First-principles data

formula  symmetry  case  functional  remark  result
La2Y4Sn3O2  I4/mmm  -  r2SCAN  doubtful: the average over energy may be far from the value at the Fermi level itself, and can even change the other way  mean density of states in a window of roughly ±0.4 eV centred on EF 0.521 states/eV per atom
Pd6AgSb  P4/mmm  Cd incorporated on the Ag sublattice (Cd_Ag), 1 out of 4  HSE06  -  mean density of states in a window of roughly ±0.4 eV centred on EF 0.492 states/eV per atom
Mg2PtPd3  Cmmm  -  SOGGA  -  mean density of states in a window of roughly ±0.4 eV centred on EF 0.536 states/eV per atom
Y2PTe  C2/m  -  vdW-DF3-opt1  -  mean density of states in a window of roughly ±0.4 eV centred on EF 0.354 states/eV per atom
NbFeB4  P6/mmm  -  HSE06  -  mean density of states in a window of roughly ±0.4 eV centred on EF 0.232 states/eV per atom
ordered Ta0.5Nb0.5PtS3Se  Cm  (001) in-plane biaxial strain of -4.5%, no out-of-plane cell relaxation  r2SCAN+D3(BJ)  -  mean density of states in a window of roughly ±0.4 eV centred on EF 0.322 states/eV per atom; E(ε) − E(0) 35.35 meV/atom; average in-plane stress (tensile positive) -7.410 GPa
MgRh3B  C2  Cu incorporated on the Mg sublattice (Cu_Mg), 1 out of 6  HSEsol  -  mean density of states in a window of roughly ±0.4 eV centred on EF 0.496 states/eV per atom
ordered Ge0.25Sn0.75S1.5Te0.5  P3m1  -  vdW-DF-cx  -  mean density of states in a window of roughly ±0.4 eV centred on EF 0.267 states/eV per atom
Co2NiCuAl4  P4/mmm  -  BEEF-vdW  -  mean density of states in a window of roughly ±0.4 eV centred on EF 0.490 states/eV per atom; spin polarization P close to the Fermi level -12.81 %; largest local magnetic moment (spin contribution) 0.553 Bohr magnetons
LaTa4O12  Im-3m  neutral interstitial H atom (H_i), 34-atom supercell  r2SCAN+D3(BJ)-ATM  -  mean density of states in a window of roughly ±0.4 eV centred on EF 0.366 states/eV per atom
Ni3In2Bi  P-6m2  neutral Ni-on-Bi antisite (Ni_Bi), 36-atom supercell  HSE06  -  mean density of states in a window of roughly ±0.4 eV centred on EF 0.393 states/eV per atom
Rh2AlIn  R-3m  2 + 2 superlattice  PBEsol  -  mean density of states in a window of roughly ±0.4 eV centred on EF 0.461 states/eV per atom
RuIr3  P63/mmc  Mn incorporated on the Ru sublattice (Mn_Ru), 1 out of 6  PBEsol  -  mean density of states in a window of roughly ±0.4 eV centred on EF 1.060 states/eV per atom; spin polarization P close to the Fermi level 4.43 %; cell spin magnetic moment 2.128 Bohr magnetons; largest local magnetic moment (spin contribution) 2.568 Bohr magnetons
MoPt9In2  P4/mmm  neutral Pt vacancy defect (v_Pt) (site 3 of 4), 24-atom supercell  HSE06  -  mean density of states in a window of roughly ±0.4 eV centred on EF 0.431 states/eV per atom
ordered La3N2Se0.5S0.5  C2/m  -  LDA  -  mean density of states in a window of roughly ±0.4 eV centred on EF 0.206 states/eV per atom
Pt2Pd9Ag  P4/mmm  neutral interstitial O atom (O_i), 24-atom supercell  PBEsol  -  mean density of states in a window of roughly ±0.4 eV centred on EF 1.384 states/eV per atom